Simulation summary

monoclinic lithium orthoborate (P2_1/c, no. 14) by r2SCAN meta-GGA -> elastic constant C46 -7.3 GPa